According to r2SCAN+D3(BJ), NbS₄W (P2/m, #10) (remark: doubtful: the cell and its end members may not have kept one structure) has a formation energy referenced to the R3̄m phases of NbS₂ and WS₂ of 4.376 meV/atom.